Calculated properties

compound	symmetry	functional	remark	result
pyrite-type palladium diselenide	-	BEEF-vdW	-	cell volume V 254.9 Å³; number of formula units Z 4
AgCuAl	C2/m	PET-OMAD-S (machine-learned potential)	-	cell volume V (Z = 4) 172.0 Å³
SrTiNbIr2	I-4m2	r2SCAN meta-GGA	-	cell volume V (10 atoms) 207.4 Å³; volume per atom 20.74 Å³
ordered CdSe0.4Te0.6	R3m	DFT-LDA	-	cell volume V (hexagonal axes) 932.3 Å³; number of atoms in the cell 30
Ga4Se2TeS3	P1	DFT (PBEsol)	-	cell volume V 239.5 Å³; number of formula units Z 1; volume per atom 23.95 Å³
Li2MnCoAs2	P-4m2	DFT (PBE)	doubtful	cell volume V (6 atoms) 90.28 Å³; volume per atom 15.05 Å³
Pt4PdZn5	P4/mmm	PET-MAD-S 1.6 (machine-learned potential)	-	cell volume V (10 atoms) 141.1 Å³; volume per atom 14.11 Å³
Ni3AgO	Pm-3m	r2SCAN meta-GGA	-	cell volume V (Z = 1) 56.75 Å³
rock-salt CdS	Fm-3m	r2SCAN meta-GGA	-	cell volume V (8 atoms) 162.7 Å³; volume per atom 20.34 Å³
Sn2GeSiO8	P-1	r2SCAN+D3(BJ)	-	cell volume V (12 atoms) 121.4 Å³
antifluorite Mg2Sn	Fm-3m	r2SCAN meta-GGA	-	cell volume V 307.8 Å³; number of atoms in the cell 12; volume per atom 25.65 Å³
Mo2CoB2	Immm	r2SCAN meta-GGA	-	cell volume V 101.4 Å³; number of formula units Z 2
dizirconium carbide	P-3m1	PET-MAD-S 1.6 (machine-learned potential)	-	cell volume V 53.62 Å³; number of formula units Z 1; volume per atom 17.87 Å³
HfV3O8	Pm	SevenNet-l3i5 (machine-learned potential)	-	cell volume V 213.1 Å³; number of atoms in the cell 12; volume per atom 17.76 Å³
ZnMn2(BO3)2	P21212	r2SCAN meta-GGA	-	cell volume V 220.7 Å³; number of atoms in the cell 22
cesium antimony iodide	P-3m1	HSE06+D3	-	cell volume V 608.2 Å³; number of formula units Z 1